Calculated properties

cubic HfTiCoCu in No. 216 was studied in r²SCAN, where its ΔE$_{hull}$ equals 78 meV atom⁻¹, its atomisation energy per atom equals 5.13 eV per atom, its density of states at the Fermi level equals 0.45 per eV per atom, its unenhanced Sommerfeld coefficient γ equals 4.24 mJ/(mol K²), its theoretical density equals 9.53 g/cm^3 and its DFT+SOC formation energy equals -0.219 eV per atom.
Within r²SCAN, TiPt2Zn2 in C2/m is found to have a ΔE$_{hull}$ of 79 meV atom⁻¹, an atomisation energy per atom of 4.48 eV per atom, a density of states at the Fermi level of 0.46 per eV per atom, an unenhanced Sommerfeld coefficient γ of 5.35 mJ/(mol K²), a theoretical density of 12.9 g/cm^3 and a DFT+SOC formation energy of -0.662 eV per atom.
orthorhombic Zr$_5$Ru$_6$Sb in No. 71 was studied in r²SCAN, where its ΔE$_{hull}$ equals 40 meV atom⁻¹, its atomisation energy per atom equals 6.38 eV per atom, its density of states at the Fermi level equals 0.43 per eV per atom, its unenhanced Sommerfeld coefficient γ equals 12.1 mJ/(mol K²), its theoretical density equals 9.57 g/cm^3 and its DFT+SOC formation energy equals -0.642 eV per atom.
Within r²SCAN, trigonal Zr$_{10}$GeBi$_6$ in No. 162 is found to have a ΔE$_{hull}$ of 0.0 meV atom⁻¹, an atomisation energy per atom of 4.93 eV per atom, a density of states at the Fermi level of 0.58 per eV per atom, an unenhanced Sommerfeld coefficient γ of 23.1 mJ/(mol K²), a theoretical density of 9.50 g/cm^3 and a DFT+SOC formation energy of -0.519 eV per atom.